Calculated properties

| Crystal | Space group | Case | Theory | Result |
|---|---|---|---|---|
| MgPtIn | No. 216 | - | HSE06 hybrid DFT | lowest optical phonon at the zone centre (negative if imaginary) 137.3 cm⁻¹ |
| ordered Ga$_{0.8}$Al$_{0.2}$Sb | No. 44 | +4.5% [001]/[010] shear strain | DFT (PBEsol) | lowest optical phonon at the zone centre (negative if imaginary) 45.71 cm⁻¹ |
| AuZn$_4$ | No. 139 | - | HSE06 hybrid DFT | lowest optical phonon at the zone centre (negative if imaginary) 72.16 cm⁻¹ |
| Pd4Sn | Cmmm | - | DFT (PBEsol) | lowest optical phonon at the zone centre (negative if imaginary) 113.4 cm⁻¹ |
| Sr$_2$PdPtSb$_2$ | No. 7 | fixed Sr$_2$PdPtAs$_2$ cell | DFT (PBEsol) | lowest optical phonon at the zone centre (negative if imaginary) 30.08 cm⁻¹ |
| SrMgZn2F8 | Cmmm | +2.4% biaxial strain in the (001) plane, other dimensions held | r2SCAN meta-GGA | lowest optical phonon at the zone centre (negative if imaginary) 53.50 cm⁻¹; mean electronic relative permittivity 2.172; long-wavelength refractive index (mean over directions) 1.474 |
| LaBiO$_2$Te | No. 107 | - | MACE-MPA-0 (machine-learned potential) | lowest optical phonon at the zone centre (negative if imaginary) 44.02 cm⁻¹ |
| CdZn$_2$In$_2$O$_6$ | No. 160 | at 2.5 gigapascals | r2SCAN meta-GGA | lowest optical phonon at the zone centre (negative if imaginary) 40.05 cm⁻¹ |
| Ag2CdGeTe4 | I-42m | - | PET-MAD-S 1.6+D3(BJ) (machine-learned potential) | lowest optical phonon at the zone centre (negative if imaginary) 30.03 cm⁻¹ |
| Mg$_3$ZrAu$_4$ | No. 229 | - | DFT (PBEsol) | lowest optical phonon at the zone centre (negative if imaginary) 16.36 cm⁻¹ |
| Te2SeSO8 | Cm, monoclinic | - | DFT (PBEsol) | lowest optical phonon at the zone centre (negative if imaginary) -60.93 cm⁻¹; mean electronic relative permittivity 4.757; long-wavelength refractive index (mean over directions) 2.181 |
| TaWSi$_2$C$_4$ | No. 156 | - | HSE06 hybrid DFT | lowest optical phonon at the zone centre (negative if imaginary) 76.65 cm⁻¹ |